compound; symmetry; case; method; result
B4Fe4Mg; P42/n, #86; -; DFT-r2SCAN; "average Bader charge of Mg 1.67 e; average Bader charge of Fe 0.24 e; average Bader charge of B -0.66 e"
O5PdTc; P1, #1; -; r2SCAN+rVV10; "effective hole mass along a direction 2 degrees from the crystallographic b axis 1.2 m_0; hole effective mass m_h* at 2° from the (001) normal 9.2 m_0; hole effective mass at 19° from the normal to the bc plane 15 m_0"
ordered PtGe0.5Si0.5; Pmma, #51; -; optB88-vdW; density of electronic states g(E) within roughly 0.4 eV on either side of the Fermi level 0.219 states/eV per atom
AgCoCuPt; Pmm2, #25; on the lattice of CoNiAgCu; SevenNet-0 (machine-learned potential); bulk elastic modulus 299 GPa
Rh3Al; P4/mbm; -; AM05; density of electronic states g(E) within roughly 0.4 eV on either side of the Fermi level 0.885 states/eV per atom
TaNiZn; P-62m; -; DFT-r2SCAN; "plasma frequency ω_p 3.81 eV; Fermi velocity v_F (rms) 4.14 ×10⁵ m/s; electrical resistivity times electron MFP 14.5 ×10⁻¹⁶ Ω m²; ω_p,min 1.74 eV; largest intraband plasma frequency 6.13 eV; ρλ product along the best axis 5.92 ×10⁻¹⁶ Ω m²"
GeMnTi; P-62m, #189; neutral Ti vacancy, Ti-rich; DFT-r2SCAN; "E_f (unrelaxed) 3.34 eV; change in total magnetic moment 0.8 Bohr magnetons"
F6MgSrV; P-31c, #163; -; r2SCAN+U; "Sr c-axis RMS displacement at 298 K 0.082 Å; √⟨u_⊥c²⟩ of Sr at 298 K 0.099 Å; Mg c-axis RMS displacement at 298 K 0.106 Å; √⟨u_⊥c²⟩ of Mg at 298 K 0.088 Å; V c-axis RMS displacement at 298 K 0.102 Å; √⟨u_⊥c²⟩ of V at 298 K 0.084 Å"